DFT results

AgPd2S3 (space group P-3m1) | r2SCAN | conventional cell volume: 221.4 Å³ | number of formula units Z: 2